Computed values

Formula; Space group; System; Functional; Remark; Pair interaction energy E_int (negative values indicate attraction) [eV]
Mo3ScCo8; C2; far pair; r2SCAN; doubtful: the cells may be in different spin or electronic states, so their differences needn't come from the stated change; -2.476